Calculated properties

Task: estimate the DFT (r2SCAN) result for NbPt5Al [P4/mmm].
Answer: formation energy per atom -0.79 eV/atom

Q: What does r2SCAN+U give for V₂PdO₆ [P1̄]?
A: The volumetric mass density is 4.83 g cm⁻³ and the energy above the lowest-energy combination of other phases is 70 meV per atom.